We ran DFT-r2SCAN on the (110) surface of Pb2CrO5 (space group C2/m) (no spin) and found that its γ_surf is 0.30 J/m².
When a (10-12) slab of ReRuB2 (space group P-6m2) is calculated with DFT-r2SCAN, the γ_surf is 3.00 J/m².
We ran DFT-r2SCAN on a (010) slab of La3CoCu (space group P-1) (different surface termination, without spin polarization) (remark: perhaps lowered by a distortion) and found that its γ_surf is 0.77 J/m².
We ran r2SCAN+rVV10 on a (101) slab of Li3CuS2 (space group Ibam) and found that its γ_surf is 0.68 J/m².
We ran DFT-r2SCAN on a (110) slab of HfZn3 (space group Imma) and found that its γ_surf is 1.56 J/m².
When a (110) slab of BeGeAsP (space group Cc) is calculated with DFT-r2SCAN, the γ_surf is 1.06 J/m².
When a (010) slab of Eu2AuGe3 (space group Fmmm) (half a plane of Eu termination above AuGe3) is calculated with DFT-r2SCAN, the γ_surf is 1.10 J/m².
When a (001) slab of CeY3S6 (space group P2_1/m) (S termination above YS) is calculated with DFT-r2SCAN, the γ_surf is 0.97 J/m².
When a (120) slab of Cr2VBO6 (space group Pnma) is calculated with DFT-r2SCAN, the γ_surf is 1.71 J/m².
We ran DFT-r2SCAN on a (001) slab of marcasite-type osmium diantimonide and found that its γ_surf is 1.42 J/m².
When a (210) slab of MgSnP2 (space group P-4m2) is calculated with DFT-r2SCAN, the γ_surf is 0.82 J/m².
When the (100) surface of BaRu4Sb12 (space group Im-3) is calculated with DFT-r2SCAN, the γ_surf is 0.87 J/m².
When a (101) slab of SrPrCuSe3 (space group Pnma) is calculated with r2SCAN+rVV10, the γ_surf is 0.66 J/m².
When a (110) slab of CaSn2S5 (space group P-1) (film 7.7 angstroms in thickness) is calculated with DFT-r2SCAN, the γ_surf is 0.25 J/m².
We ran DFT-r2SCAN on a (110) slab of K2Ta3Cl9 (space group C2/m) and found that its γ_surf is 0.18 J/m².
When the (221) surface of Ni3FeSe4 (space group P-43m) is calculated with DFT-r2SCAN, the γ_surf is 0.58 J/m².